| formula | symmetry | system | functional | remark | result |
|---|---|---|---|---|---|
| GaZn₂LiS₄ | Pmn2₁ | - | r2SCAN+rVV10 | - | ρ_calc 3.57 g/cc; energy relative to the most stable decomposition products 3 meV per atom; crystal binding energy relative to isolated atoms 3.62 eV/atom |
| PtGe₂Te₂S₂ | C2/m | - | r2SCAN+rVV10 | - | electric field gradient V_zz at Ge -10.2 ×10²¹ V/m²; EFG asymmetry (Ge) 0.28; magnitude of the Ge quadrupole coupling constant 48.3 MHz; maximum germanium nuclear quadrupole resonance (NQR) frequency 7.99 MHz; electric field gradient V_zz at Te 19.2 ×10²¹ V/m²; EFG asymmetry (Te) 0.94 |
| CuKTe | P6̄m2 | - | r²SCAN | - | wavenumber of the lowest-lying optical phonon at the Brillouin zone centre (negative if imaginary) 94.24 cm-1; κ_l,avg (300 K) 3.234 W m⁻¹ K⁻¹; lattice thermal conductivity perpendicular to the c axis at room temperature 4.247 W m⁻¹ K⁻¹; κ_ph ∥ c at room temperature 1.207 W m⁻¹ K⁻¹; mean phonon thermal conductivity κ_ph at room temperature, excluding phonon-isotope scattering 3.274 W m⁻¹ K⁻¹ |
| Ta₂Sr₃NaO₉ | P3̄m1 | - | MACE-MPA-0 (machine-learned potential) | without LO-TO splitting | maximum zone-center phonon frequency (no LO-TO splitting) 817 cm-1 |
| film of MoB(001) [I4₁/amd] on GaP(110) [F4̄3m] | - | - | r2SCAN+rVV10 | this method failed a lab check: work of separation | W_sep 1.86 J m⁻² |
| B-type Sc₂O₃ | - | H interstitial defect, optimal growth conditions for forming the defect | r2SCAN with HSE06 band edges | - | formation energy at the VBM for charge state +1 -1.60 eV; formation energy at the VBM for charge state -1 5.63 eV |
| Al₂CO | R3̄m | - | r²SCAN | - | lattice vibrational free energy at 50 K 88 meV per atom; lattice vibrational free energy at 100 K 88 meV per atom; lattice vibrational free energy at 200 K 84 meV per atom; lattice vibrational free energy at 298 K 74 meV per atom; lattice vibrational free energy at 600 K 14 meV per atom; lattice vibrational free energy at 1000 K -120 meV per atom |
| In(101) on La2O3(0001) (A-type sesquioxide structure) | - | - | r2SCAN+rVV10 with HSE06 band edges | - | Schottky barrier to the conduction band 1.69 eV |
| BiPr | P4/mmm | - | r2SCAN+rVV10 | - | real part of the dielectric constant at a wavelength of 633 nm 5.6; imaginary dielectric function ε_2(633 nm) 19 |
| BaAu2Sn | R-3m | - | r²SCAN | - | shortest Au–Sn distance 2.84 Å; shortest Ba–Au distance 3.48 Å |
| NiMg₁₄CaO₁₆ | Pmmm | - | r2SCAN+U | - | a-axis electron effective mass 24 m_e; electron effective mass along the c axis 38 m_e |
| Al₃Zn₃Ta₂ | Pmmm | - | r²SCAN | - | elastic constant C44 95.3 GPa; elastic constant C55 87.6 GPa; elastic constant C66 107 GPa |
| Pd₂Ni₆Fe | C2/m | - | r²SCAN | - | 3d-projected electron count per Fe site in the occupied bands 6.5; occupied Fe 3d band centre relative to E_F -3.65 eV; 3d-projected electron count per Ni site in the occupied bands 8.8; occupied Ni 3d band centre relative to E_F -2.16 eV; 4d-projected electron count per Pd site in the occupied bands 9.3; occupied Pd 4d band centre relative to E_F -3.70 eV |
| Al₃MgSr | I4̄m2 | neutral Mg-on-Al antisite (4-fold site), supercell size: 45 atoms, reference: pure elements | HSE06 | doubtful: it includes the strain energy of another functional's geometry | defect formation energy 0.40 eV |
| CaNb₂O₁₁P₂ | C2/c | - | r²SCAN | - | average Ca vibrational frequency ω_av 209 cm-1; average Nb vibrational frequency ω_av 257 cm-1; average P vibrational frequency ω_av 643 cm-1; average O vibrational frequency ω_av 482 cm-1 |
| PdSrBa | C2/m | - | r2SCAN+rVV10 | - | CIE L* 72; colour parameter a* 1; b* (CIELAB color) 5; C*_ab 5 |
| V₂YGe₂ | I4/mmm | - | r²SCAN | - | modulus of elasticity in shear 58.0 GPa; elastic modulus (E) 147 GPa; Poisson's ratio (μ) 0.26; ρ_calc 6.35 g/cc; bulk modulus 101 GPa; universal elastic anisotropy index 3.3 |
| PbRb₆Br₈ | R3̄ | - | HSE06 | - | computed bandgap 4.93 eV |
| Ti3Zn2Al2 | Cmmm | - | r²SCAN | - | Ti 3d projected DOS at the Fermi level (states/eV per Ti atom) 0.99; Zn 3d projected DOS at the Fermi level (states/eV per Zn atom) 0.017; Al 3p projected DOS at the Fermi level (states/eV per Al atom) 0.11 |
| Al₂ScN₃ | P6̄m2 | +0.75% uniaxial deformation along [11̄00] | PBEsol | - | wavenumber of the lowest-lying optical phonon at the Brillouin zone centre (negative if imaginary) 155.9 cm-1 |
| Ga₃Hf₅S | P6₃/mcm | - | r²SCAN | - | ⟨ε_2^inter⟩ (800–2500 nm) 29 |
| InSb/In0.8125Al0.1875Sb on InP0.1875Sb0.8125(001) | - | - | HSE06 + spin-orbit coupling | - | CBM of the second layer relative to the first layer 0.210 eV; VBM of the first layer relative to the second layer 0.123 eV; computed bandgap of the first layer 0.108 eV; computed bandgap of the second layer 0.441 eV |
| NbMnTe₅ | Cmcm | - | r2SCAN+rVV10 | - | enthalpy of formation -0.41 eV/atom |
| K₂SO₄ | Pnma | - | r²SCAN | - | elastic constant C11 63.2 GPa; elastic constant C12 23.6 GPa; elastic constant C13 21.9 GPa; elastic constant C22 56.9 GPa; elastic constant C23 19.8 GPa; elastic constant C33 60.6 GPa |